Task: estimate the r2SCAN+rVV10 result for CsAgZrS3 (P21/m).
Answer: electron mass (along b) 0.45 m_e, electron mass (at 9° from the normal to the bc plane) 1.7 m_e and electron mass (at 9° from c) 3.9 m_e

Q: What does r2SCAN+rVV10 give for Fr2TeS2 (Cmc21)?
A: The electron mass (along a) is 0.35 m_e, the electron mass (along c) is 0.53 m_e and the electron mass (along b) is 7.9 m_e.

Task: estimate the r2SCAN+rVV10 result for C20H24N2O6 (P-1).
Answer: electron mass (at 15° from [01−1]) 0.76 m_e, electron mass (at 16° from [1−1−1]) 3.0 m_e and electron mass (at 17° from a) 8.2 m_e

Task: estimate the r2SCAN+U result for MgCr2O(PO4)2 (Pnma).
Answer: electron mass (along b) 7.0 m_e and electron mass (along a) 19 m_e

Q: What does DFT (r2SCAN) give for Li3PdF6 (R-3)?
A: The electron mass (in the ab plane) is 12 m_e and the electron mass (along c) is 11 m_e.

Q: What does DFT (r2SCAN) give for Rb6PoO6 (R-3)?
A: The electron mass (in the ab plane) is 0.55 m_e and the electron mass (along c) is 0.56 m_e.

Q: What does r2SCAN+rVV10 give for C12H20N4O12P4 (P-1)?
A: The electron mass (along b) is 4.5 m_e and the electron mass (at 18° from [111]) is 33 m_e.

Task: estimate the DFT (r2SCAN) result for SrMgP2O7 (P21/c).
Answer: electron mass (at 33° from the normal to the bc plane) 0.48 m_e and electron mass (across that direction) 0.50 m_e

Q: What does DFT (r2SCAN) give for K2TeO4 (Fddd)?
A: The electron mass (along b) is 0.65 m_e, the electron mass (along a) is 0.66 m_e and the electron mass (along c) is 0.69 m_e.

Q: What does r2SCAN+U give for GaTaVO6 (P42nm)?
A: The electron mass (in the ab plane) is 10 m_e and the electron mass (along c) is 46 m_e.

Q: What does r2SCAN+U give for Ba5SrLa2Fe4O15 (Cc)?
A: The electron mass (at 4° from c) is 9.8 m_e and the electron mass (at 4° from the normal to the bc plane) is 15 m_e.

Task: estimate the r2SCAN+rVV10 result for IrI2Br (C2/m).
Answer: electron mass (along [101]) 0.58 m_e, electron mass (along b) 1.0 m_e and electron mass (along [10−1]) 2.8 m_e

Task: estimate the r2SCAN+U result for BaNiReO6 (C2).
Answer: electron mass (at 8° from [101]) 2.2 m_e, electron mass (along b) 3.8 m_e and electron mass (at 4° from [10−1]) 7.6 m_e

Task: estimate the DFT (r2SCAN) result for Na2PuF8 (I4/mmm).
Answer: electron mass (in the ab plane) 24 m_e

Task: estimate the r2SCAN+rVV10 result for HfSnTe3 (Pnma).
Answer: electron mass (along b) 0.16 m_e, electron mass (along a) 9.4 m_e and electron mass (along c) 18 m_e

Task: estimate the r2SCAN+U result for Mn2SiO4 (Pnma).
Answer: electron mass (along b) 0.43 m_e, electron mass (along c) 0.44 m_e and electron mass (along a) 0.46 m_e

Task: estimate the r2SCAN+U+rVV10 result for K3NaCr2Cl9 (P-3m1).
Answer: electron mass (in the ab plane) 0.85 m_e and electron mass (along c) 1.4 m_e

Task: estimate the r2SCAN+U+rVV10 result for CsTlCoBr4 (P21/m).
Answer: electron mass (at 6° from c) 31 m_e and electron mass (at 6° from the normal to the bc plane) 49 m_e

Q: What does DFT (r2SCAN) give for Na3Np3GeS8 (R-3m)?
A: The electron mass (in the ab plane) is 3.2 m_e and the electron mass (along c) is 34 m_e.

Q: What does r2SCAN+U give for CaMn2(P2O7)2 (P1)?
A: The electron mass (at 9° from a) is 0.64 m_e and the electron mass (at 9° from the normal to the ac plane) is 0.86 m_e.

Q: What does r2SCAN+rVV10 give for Rb2Cr2GeSe6 (C2/m)?
A: The electron mass (along b) is 1.0 m_e, the electron mass (at 2° from a) is 1.1 m_e and the electron mass (at 2° from the normal to the ab plane) is 11 m_e.

Task: estimate the r2SCAN+rVV10 result for SrCd3Cl8 (R-3m).
Answer: electron mass (in the ab plane) 0.39 m_e and electron mass (along c) 0.46 m_e

Task: estimate the r2SCAN+rVV10 result for C22H12MnO8 (P-1).
Answer: electron mass (at 13° from [1−10]) 1.2 m_e, electron mass (at 27° from [110]) 4.3 m_e and electron mass (at 2° from the normal to the ab plane) 16 m_e

Q: What does r2SCAN+rVV10 give for C6H12N4OS (P-1)?
A: The electron mass (at 10° from c) is 3.0 m_e, the electron mass (at 11° from the normal to the bc plane) is 8.1 m_e and the electron mass (at 9° from the normal to the ac plane) is 30 m_e.